{"formula": "Sn3O4", "sg": "Pbam", "xc": "DFT (r2SCAN)", "mean on site force constant (Sn) [N/m]": 231, "mean on site force constant (O) [N/m]": 167}
{"formula": "Ta5Ru6Pt", "sg": "Immm", "xc": "DFT (r2SCAN)", "elastic constant (C44) [GPa]": 111, "elastic constant (C55) [GPa]": 130, "elastic constant (C66) [GPa]": 99.9}
{"formula": "Hf3Mn2Ga6", "sg": "Pmmn", "xc": "DFT (r2SCAN)", "mean Bader basin volume (Hf) [Å³]": 15.2, "mean Bader basin volume (Mn) [Å³]": 13.6, "mean Bader basin volume (Ga) [Å³]": 18.1}
{"formula": "Ba4Hf3S10", "sg": "I4/mmm", "case": "n-type conduction", "xc": "HSE06 + SOC", "highest power factor over relaxation time (300 K) [×10¹⁰ W/(m K² s)]": 6.1, "highest power factor over relaxation time (600 K) [×10¹⁰ W/(m K² s)]": 13, "highest power factor over relaxation time (900 K) [×10¹⁰ W/(m K² s)]": 21}
{"formula": "Gd2GeB2O8", "sg": "Pbcn", "xc": "DFT (r2SCAN)", "rms displacement along one axis at 298 K (Gd) [Å]": 0.067, "rms displacement along one axis at 298 K (Ge) [Å]": 0.063, "rms displacement along one axis at 298 K (B) [Å]": 0.065, "rms displacement along one axis at 298 K (O) [Å]": 0.077}
{"formula": "ordered Na0.8Cs0.2H", "sg": "R-3m", "xc": "DFT (LDA)", "electron effective mass [electron masses]": 0.52}
{"formula": "La2PdAu3Sn2", "sg": "P3m1", "xc": "DFT (r2SCAN)", "unscreened plasma energy of free electrons [eV]": 3.95, "least unscreened plasma energy over polarisations [eV]": 2.31, "lowest plasmon [eV]": 11.51, "sunlight absorbed by an opaque piece [%]": 43, "daylight through a 10 nm film [%]": 34, "width of hyperbolic range [eV]": 0.00}
{"formula": "Sm2UN4", "sg": "Pbam", "xc": "DFT (r2SCAN)", "remark": "4f levels left out", "energy above hull [meV/atom]": 0.0, "density [g/cm³]": 9.44}
{"formula": "ordered Hg0.25Cd0.75S", "sg": "Pmn21", "case": "p-type conduction", "xc": "r²SCAN + SOC", "highest power factor over relaxation time (300 K) [×10¹⁰ W/(m K² s)]": 11, "highest power factor over relaxation time (600 K) [×10¹⁰ W/(m K² s)]": 30, "highest power factor over relaxation time (900 K) [×10¹⁰ W/(m K² s)]": 49}
{"formula": "Ba4RhAgZn2", "sg": "P-6m2", "xc": "DFT (r2SCAN)", "resistivity rise at 300 K [% per K]": 0.34, "resistivity at 77 K [μΩ cm]": 14, "resistivity of 8nm wire along best of three axes at 300 K [μΩ cm]": 81, "current weighted mean free path at 300 K [nm]": 7.9, "Drude lifetime at 300 K [fs]": 15, "electronic thermal conductivity by Wiedemann Franz at 300 K [W/(m K)]": 12}
{"formula": "Ta4WMn", "sg": "P4/mmm", "xc": "DFT (r2SCAN)", "permittivity at 633 nm (ε1)": 3.5, "permittivity at 633 nm (ε2)": 27}
{"formula": "Ba2IrNiO6", "sg": "Fm-3m", "case": "biaxial ε_∥ = +3%, (001) plane", "xc": "hybrid DFT (HSE06)", "remark": "doubtful: two programs disagree under PBEsol", "magnetic moment [μB per atom]": 0.50}
{"formula": "Ca2Nb2O7", "sg": "P-1", "xc": "DFT (r2SCAN)", "bulk modulus [GPa]": 85}
{"formula": "Sm2BiO2", "sg": "I4/mmm", "xc": "DFT (r2SCAN)", "wavelength (dip in reflectance) [nm]": 530, "reflectance (dip in reflectance) [%]": 9}
{"formula": "CsSbTe2", "sg": "P21/c", "xc": "r²SCAN+rVV10", "quadrupole coupling size (Sb) [MHz]": 213, "highest NQR line (Sb) [MHz]": 58.5}
{"formula": "Rh2Ni4AlGe5", "sg": "I4/mmm", "xc": "DFT (r2SCAN)", "lowest optical phonon at the zone centre (negative if imaginary) [cm⁻¹]": -48.45}
{"formula": "Sc7Si2Te2", "sg": "Imm2", "xc": "DFT (r2SCAN)", "largest spin moment within a sphere [μB]": 0.38}
{"formula": "Ca3MoO6", "sg": "R-3", "case": "(21-34) facet, Ca-terminated, with CaO3 beneath", "xc": "DFT (r2SCAN)", "surface energy [J/m²]": 0.96}
{"formula": "La6AlSi2", "sg": "Immm", "xc": "DFT (r2SCAN)", "electrons per atom (filled shells, Si 3p)": 2.8, "band centre from the Fermi level (filled shells, Si 3p) [eV]": -2.14}
{"formula": "LiSiSe2", "sg": "P-1", "xc": "DFT (r2SCAN)", "energy above hull [meV/atom]": 0.0, "cohesive energy [eV/atom]": 3.69, "density [g/cm³]": 3.52}
{"formula": "K2MnCl4Br2", "sg": "I4/mmm", "case": "(101) facet, 17.0 Å thick", "xc": "DFT (r2SCAN)", "magnetic moment [μB per atom]": 0.33}
{"formula": "K4GeBr6", "sg": "P4/mnc", "xc": "r²SCAN+rVV10", "hole mass (in the ab plane) [m_e]": 20, "hole mass (along c) [m_e]": 0.32}
{"formula": "K2UO2S2", "sg": "C2/m", "xc": "DFT (r2SCAN)", "nearest neighbours (U–O) [Å]": 1.83, "nearest neighbours (U–S) [Å]": 2.72, "nearest neighbours (K–O) [Å]": 2.75}
{"formula": "In3WO7", "sg": "Cmcm", "xc": "DFT (r2SCAN)", "volume [Å³ per atom]": 12.7}
{"formula": "SnPbGe4S2Te4", "sg": "Cm", "case": "+3% (001) biaxial strain, out-of-plane dimension fixed", "xc": "hybrid DFT (HSE06)", "calculated smallest direct gap [eV]": 1.085, "energy relative to the unstrained cell [meV/atom]": 10.90, "mean in-plane stress, positive in tension [GPa]": 1.977}
{"formula": "Mg6PdIn2", "sg": "P-62m", "xc": "DFT (r2SCAN)", "quadrupole coupling size (In) [MHz]": 232, "highest NQR line (In) [MHz]": 38.7}
{"formula": "HfCo6Ga5", "sg": "Cmmm", "xc": "DFT (r2SCAN)", "resistivity times mean free path along worst axis [×10⁻¹⁶ Ω m²]": 48.8}
{"formula": "amorphous Mg0.52Al0.34Si0.14O1.31", "xc": "hybrid DFT (HSE06)", "remark": "a learned potential made the glass", "calculated gap with tail states [eV]": 4.795}
{"formula": "NH4NaLi2Lu3Be2F17", "sg": "R3", "xc": "DFT (r2SCAN)", "density [g/cm³]": 4.67, "energy above competing phases [meV/atom]": 76, "cohesive energy [eV/atom]": 5.01}
{"formula": "BaLa2TiN4", "sg": "Cmcm", "xc": "DFT (r2SCAN)", "elastic constant (C44) [GPa]": 29.5, "elastic constant (C55) [GPa]": 59.1, "elastic constant (C66) [GPa]": 27.3}
{"formula": "Hf2IrZn", "sg": "P21/m", "xc": "DFT (r2SCAN)", "resistivity times mean free path along worst axis [×10⁻¹⁶ Ω m²]": 28.0}
{"formula": "SrPd2In", "sg": "Pmma", "case": "+1% biaxial strain in the (001) plane", "xc": "rMS-RPBEl", "calculated band gap [eV]": 0.00}